DFT results

Calculations on Sc2FeGeC (space group P4/mmm) with HSE06 yield a calculated band gap of 0.00 eV.
With r²SCAN, we obtain for Mg2ScO2(BO3) (space group Pbam) an electronic permittivity of 3.24, an ionic permittivity of 7.45, a refractive index of 1.80, a birefringence of 0.042, a reflectance below the gap of 0.082 and an electronic polarisability of 9.19 Å³ per formula unit.
Calculations on MnRh3In2 (space group P-3m1) with r²SCAN yield a field gradient Vzz (Mn) of 0.11 ×10²¹ V/m², a field gradient's asymmetry (Mn) of 0.00, a quadrupole coupling size (Mn) of 0.860 MHz, a highest NQR line (Mn) of 0.258 MHz, a field gradient Vzz (In) of 0.79 ×10²¹ V/m² and a field gradient's asymmetry (In) of 0.00.
Calculations on Rb2SiP4O13 (space group P-1) with r²SCAN (remark: without LO-TO splitting) yield a top optical phonon of 1334 cm-1.